Computed values

formula; space group; system; method; remark; result
RhSbS3; Pnma; antisite S on the Sb sublattice; r²SCAN with HSE06 band edges; -; "ZPL energy for electron capture by the +1 charge state 0.76 eV; E_rel (e⁻ capture at q = +1) 0.43 eV; average phonon energy for electron capture in charge state +1 15 meV; lower-bound estimate of the Huang–Rhys parameter S for electron trapping in charge state +1 29.7; classical barrier for electron capture by multiphonon emission at a center of charge +1 0.06 eV"
BaPtO3; P63mc; at 600 K; r2SCAN; -; "κL ∥ a (within one 100 nm grain) 1.0 W/(m K); b-axis lattice thermal conductivity of a single 100 nm grain 1.0 W/(m K); c-axis lattice thermal conductivity of a single 100 nm grain 11 W/(m K)"
Hf4CoCu; P4/mmm; -; r²SCAN + SOC; -; "MAE density -1.43 MJ/m³; anisotropy energy E_ani -0.97 meV per magnetic atom; spin-only magnetisation 0.13 T"
orthorhombic LaTaO4; -; -; CAM-B3LYP; -; calculated lowest direct bandgap 8.139 eV
C2H12N6O6S2Zn; Fdd2; -; r²SCAN+rVV10 shifted to the HSE06 gap; -; "direct optical absorption onset E_onset at 1 μm⁻¹ 6.43 eV; calculated E_onset − Eg 0.11 eV; direct optical absorption onset E_onset at 10 μm⁻¹ 6.56 eV; optical absorption coefficient for vertical transitions at a wavelength of 589 nm 0.00 per μm; maximum theoretical PV efficiency for a 0.5-micrometer-thick absorber (direct absorption only) 0.0 %"
K3FeS3; P21/c; -; r²SCAN+rVV10; -; "bulk-to-shear modulus ratio 2.16; compressional wave velocity 3.97 km/s; transverse elastic wave velocity vt 2.12 km/s; Debye sound velocity vD 2.37 km/s; TD 236 K; theoretical minimum κL 0.51 W/(m K)"
MgPtAu2O4; P2/m; -; r²SCAN + SOC; The undoped crystal's own electrons and holes change the coefficient by 10 μV/K or more up to 10¹⁹ per cm³ at 300 K, up to 10¹⁹ at 600 K and up to 10²⁰ at 900 K, and the second set's often at heavier doping and lower temperature too. Those values hang on the gap, and on giving electrons and holes the same relaxation time. r2SCAN usually makes a gap too narrow. HSE06 gives these bands a gap of 0.75 eV; "undoped Seebeck coefficient at room temperature in the density-of-states scattering model 199 μV K⁻¹; undoped Seebeck coefficient at 600 K in the density-of-states scattering model 129 μV K⁻¹; undoped Seebeck coefficient at 900 K in the density-of-states scattering model 95 μV K⁻¹"
AcCoO3; Pm-3m; -; r2SCAN; -; density ρ 9.36 g/cm3
BaPd2In2; I4/mmm; -; r2SCAN; -; "reflectance trough wavelength 460 nm; reflectivity at the dip 27 %"
Fe2PdI8; C2/m; -; r²SCAN+U+rVV10; -; "shortest Fe–I bond length 2.49 Å; shortest Pd–I bond length 2.65 Å"
Pd5AgP; P4/mmm; -; r2SCAN; -; "plasma energy 4.96 eV; Fermi velocity vF (rms) 6.18 ×10⁵ m/s; product of electrical resistivity ρ and carrier mean free path λ 13.1 ×10⁻¹⁶ Ω m²; ħω_p,min 4.82 eV; maximum Drude plasma frequency 5.02 eV; resistivity scaling figure of merit ρλ for the best axis 12.7 ×10⁻¹⁶ Ω m²"
AgBi6O4(PO4)4; P-1; -; r2SCAN; -; "silver electric field gradient (Vzz) -6.70 ×10²¹ V/m²; EFG asymmetry parameter η at the Ag site 0.96"